With DFT (r2SCAN), we obtain for Na$_2$MgGeO$_4$ in #31 a cell volume (Z = 2) of 212.3 Å³.

With DFT (r2SCAN), we obtain for Sr$_3$Pd$_2$Al$_2$ in #57 a cell volume of 742.6 Å³ and a number of formula units Z of 4.

Calculations on Ca$_3$Sn$_2$Cu$_2$As$_4$ in #164 with hybrid DFT (HSE06) yield a cell volume (11 atoms) of 262.5 Å³.

Calculations on CV$_2$ in #164 with MS-B86bl yield a cell volume of 32.36 Å³ and a number of formula units Z of 1.

With optPBE-vdW, we obtain for Sr$_4$In$_2$Au$_6$Sn$_7$Ge in #121 a cell volume of 1061 Å³ and a number of atoms in the cell of 40.

With HSEsol, we obtain for CuBe$_3$GaO$_5$ in #160 a cell volume (hexagonal axes, Z = 3) of 245.7 Å³.

Calculations on Pd$_5$P in #67 with MACE-MPA-0 (machine-learned potential) yield a cell volume (Z = 4) of 365.4 Å³.

Calculations on KBePS4 in I-4 with r²SCAN+rVV10 yield a cell volume of 320.0 Å³ and a number of atoms in the cell of 14.

Calculations on YCoSi in #129 with PET-OMat-S (machine-learned potential) yield a cell volume (6 atoms) of 104.4 Å³.

With DFT (LDA), we obtain for SbBN$_2$ in #160 a cell volume (hexagonal axes) of 126.5 Å³ and a number of atoms in the cell of 12.

Calculations on CsCl-type CsI in #221 with DFT-PBE yield a cell volume (2 atoms) of 101.4 Å³.

With MACE-MPA-0 (machine-learned potential), we obtain for B$_3$PAsSb in #156 a cell volume (6 atoms) of 87.98 Å³.

With PET-OMat-S (machine-learned potential), we obtain for CoNi$_5$Al in #107 a cell volume (Z = 2) of 156.1 Å³.

Calculations on Pb$_5$STe$_2$Se$_2$ in #44 with DFT (r2SCAN) yield a cell volume of 621.9 Å³ and a number of formula units Z of 2.

Calculations on LiVPO4 in Cmcm with r²SCAN+U yield a cell volume (28 atoms) of 282.5 Å³ and a volume per atom of 10.09 Å³.

With DFT (r2SCAN), we obtain for Ni$_6$Ga$_2$Cd in #12 a cell volume of 218.0 Å³ and a number of atoms in the cell of 18.

With DFT (r2SCAN), we obtain for Hf$_2$SnGeO$_8$ in #47 a cell volume of 278.2 Å³ and a number of formula units Z of 2.

Calculations on TiSn3O8 in Immm with HSE12s yield a cell volume (Z = 2) of 273.5 Å³.

With DFT (r2SCAN), we obtain for RhTaO4 in Cmmm a cell volume of 133.8 Å³ and a number of atoms in the cell of 12.

Calculations on Ca$_2$HfZrO$_6$ in #123 with DFT (r2SCAN) yield a cell volume of 137.5 Å³ and a number of formula units Z of 1.

Calculations on Ge$_2$MgSe$_2$Te in #71 with DFT-PBEsol yield a cell volume (Z = 2) of 274.3 Å³ and a volume per atom of 22.86 Å³.

With SCAN, we obtain for Ti$_2$AgCu in #99 a cell volume (4 atoms) of 61.39 Å³.

With DFT-PBEsol, we obtain for Fe$_6$Ga$_2$N in #123 a cell volume (Z = 1) of 96.70 Å³.

Calculations on Gd2CuGe2O8 in Cm with PBE+U yield a cell volume of 667.2 Å³, a number of formula units Z of 4 and a volume per atom of 12.83 Å³.

With DFT (r2SCAN), we obtain for YCuZnAl2 in I4mm a cell volume (10 atoms) of 176.0 Å³.

Calculations on CsLaO2 in P63/mmc with MACE-MPA-0 (machine-learned potential) yield a cell volume (8 atoms) of 173.2 Å³.

With DFT (LDA), we obtain for BaAg2SiSe2Te2 in C2 a cell volume of 426.5 Å³ and a number of formula units Z of 2.

With DFT (r2SCAN), we obtain for MoGeSi in #63 a cell volume of 170.3 Å³ and a number of formula units Z of 4.

With PET-OMAD-S (machine-learned potential), we obtain for LaSc3P4 in Pm-3m a cell volume of 165.0 Å³ and a number of atoms in the cell of 8.

With PET-OMat-S (machine-learned potential), we obtain for HfTiN$_2$ in #164 a cell volume of 44.60 Å³, a number of formula units Z of 1 and a volume per atom of 11.15 Å³.

Calculations on LuMoGe in Cmcm with DFT (r2SCAN) yield a cell volume of 226.8 Å³ and a number of atoms in the cell of 12.

With PET-OMat-S (machine-learned potential), we obtain for RuCoNiSi$_6$ in #107 a cell volume (18 atoms) of 248.2 Å³.